r²SCAN+rVV10 predicts that Bi2 Ca1 Zr1 (R3̄m) has a reflectance dip wavelength of 580 nm and a reflectivity at the dip wavelength of 32 %.
r²SCAN gives Al5 Cu1 Ni2 Ti2 (P4/mbm) a reflectance dip wavelength of 430 nm and a reflectivity at the dip wavelength of 44 %.
r²SCAN gives Al3 Au1 Ca3 Si2 (P6̄2m) a reflectance dip wavelength of 410 nm and a reflectivity at the dip wavelength of 53 %.
r²SCAN predicts that In1 Mg3 Rh1 (C2/m) has a reflectance dip wavelength of 640 nm and a reflectivity at the dip wavelength of 54 %.
r²SCAN predicts that Ge1 Mo1 Y1 (Pnma) has a reflectance dip wavelength of 420 nm and a reflectivity at the dip wavelength of 44 %.
r²SCAN gives Ba3 Zn5 (P6₃/mmc) a reflectance dip wavelength of 490 nm and a reflectivity at the dip wavelength of 36 %.
r²SCAN predicts that Ni2 Si1 Zn1 (Fm3̄m) has a reflectance dip wavelength of 530 nm and a reflectivity at the dip wavelength of 29 %.
r²SCAN+rVV10 predicts that Fe1 Y1 (P6₃/mmc) has a reflectance dip wavelength of 460 nm and a reflectivity at the dip wavelength of 47 %.
r²SCAN gives As3 Ge1 Sc8 Te4 (R3̄m) a reflectance dip wavelength of 480 nm and a reflectivity at the dip wavelength of 34 %.
r²SCAN gives Mn1 S2 Sb1 (R3̄m) a reflectance dip wavelength of 410 nm and a reflectivity at the dip wavelength of 40 %.
r²SCAN gives Ca2PdCu2 (Immm) a reflectance dip wavelength of 520 nm and a reflectivity at the dip wavelength of 44 %.
r²SCAN predicts that Au5 Sr2 Zn2 (P4/mmm) has a reflectance dip wavelength of 600 nm and a reflectivity at the dip wavelength of 63 %.